Simulation summary

[rigid-ion Morse (force field)] anatase-type SnO2: unit cell volume = 158.7 Å³, number of atoms in the cell = 12
[GGA-PBE] Zn2SnGeO6 (R3): unit cell volume (hexagonal axes, 30 atoms) = 334.1 Å³
[GGA-PBE] rhombohedral KLaSe2 (#166): unit cell volume (hexagonal axes, 12 atoms) = 395.2 Å³
[HSE] trigonal Ca6N3HI2 (#164): unit-cell volume = 245.9 Å³, number of atoms in the cell = 12
[PET-OMat-S+D3(BJ) (machine-learned potential)] trigonal K2NaNb3S9 (#156): unit cell volume (15 atoms) = 348.2 Å³
[r²SCAN] orthorhombic Mg2TiAlB8 (#47): unit cell volume (Z = 1) = 107.6 Å³
[SevenNet-l3i5 (machine-learned potential)] monoclinic MnCo6 (#12): unit cell volume (14 atoms) = 150.7 Å³, volume per atom = 10.77 Å³
[GGA-PBEsol] rhombohedral Sb5Ga3N4As4 (#160): cell volume V (hexagonal axes) = 1045 Å³, number of atoms in the cell = 48, volume per atom = 21.77 Å³